With PET-MAD-S 1.6 (machine-learned potential), we obtain for trigonal Ga6NP4As (P3m1) a unit cell volume (Z = 1) of 228.9 Å³. Calculations on monoclinic La3Cs3S3Te2Se (Cm) with SevenNet-0 (machine-learned potential) yield a unit cell volume of 898.8 Å³, a number of atoms in the cell of 24 and a volume per atom of 37.45 Å³. Calculations on hexagonal AgYO2 (P63/mmc) with SevenNet-l3i5+D3(BJ) (machine-learned potential) yield a unit cell volume (Z = 2) of 133.5 Å³ and a volume per atom of 16.69 Å³. Calculations on tetragonal Ga6Ni2Ru3Co (I4mm) with PBEsol yield a unit cell volume (Z = 2) of 302.8 Å³. With PET-OMat (a learned potential that was trained on PBE), at its own relaxed structure and not DFT's, we obtain for orthorhombic PtGe a unit cell volume of 134.6 Å³ and a number of atoms in the cell of 8. Calculations on monoclinic V2Nb4C3S3 (C2/c) with r²SCAN yield a unit cell volume (48 atoms) of 629.3 Å³. Calculations on trigonal SbI3 (P-31m) with PET-OMat-S+D3(BJ) (machine-learned potential) yield a unit cell volume of 325.6 Å³ and a number of formula units Z of 2. With r²SCAN, we obtain for orthorhombic CuSc3S (Cmcm) a unit cell volume (Z = 4) of 389.0 Å³. With PBE, we obtain for W a unit cell volume of 32.33 Å³, a number of atoms in the cell of 2 and a volume per atom of 16.17 Å³. With r²SCAN, we obtain for tetragonal AgSr8 (I4/mmm) a unit cell volume (18 atoms) of 888.3 Å³. Calculations on orthorhombic BiSrO2I (Cmcm) with PBEsol yield a unit cell volume (Z = 4) of 449.7 Å³. With HSE06, we obtain for rhombohedral SnPb4Se3Te2 (R3m) a unit cell volume (hexagonal axes, 30 atoms) of 930.1 Å³. With PBEsol, we obtain for Ir2PtNiSi4 (Pm) a unit cell volume (8 atoms) of 111.1 Å³. With PET-OMAD-S (machine-learned potential), we obtain for rhombohedral ZnGeSb2 (R3m) a unit cell volume (hexagonal axes, Z = 3) of 338.7 Å³. With r2SCAN+U, we obtain for orthorhombic Co2AsO6 (Pnnm) a unit cell volume (18 atoms) of 165.2 Å³. With r2SCAN+U+rVV10, we obtain for trigonal Mn2NCl (P-3m1) a unit cell volume of 135.5 Å³, a number of atoms in the cell of 8 and a volume per atom of 16.94 Å³.